Na3PO2S2 (Pca21) by r2SCAN+rVV10 → magnetic moment 0.00 μB per formula unit
RbBe2F5 (P31m) by r2SCAN+rVV10 → magnetic moment 0.00 μB per formula unit
LiGaUBr6 (P-31c, No. 163) by r2SCAN+U → magnetic moment 2.00 μB per formula unit
Ba2NbSbO6 (R3, No. 146) by r²SCAN → magnetic moment 0.00 μB per formula unit
TlCrO2Cl2 (Pmm2, No. 25) by LDA+U (remark: another spin order may be lower) → magnetic moment 3.0 μB per formula unit
Y5ScCu4 (P4/mmm, No. 123) by r²SCAN → magnetic moment 0.00 μB per formula unit
Ta3CAs2 (P6_3/mmc, No. 194) by GGA-PBEsol → magnetic moment 0.00 μB per formula unit
Fe12ZnInGe2 (I4/mmm, No. 139) by BEEF-vdW (remark: another spin order may be lower) → magnetic moment 27.75 μB per formula unit
YVB4 (P6/mmm, No. 191) by r²SCAN → magnetic moment 0.00 μB per formula unit
BiFe3F12 (Im-3m, No. 229) by r²SCAN (remark: another spin order may be lower) → magnetic moment 4.99 μB per formula unit
Ca6AlP5 (P6_3/mcm, No. 193) by r²SCAN → magnetic moment 0.00 μB per formula unit
Sr3AuSn3 (C2/m, No. 12) by r²SCAN → magnetic moment 0.00 μB per formula unit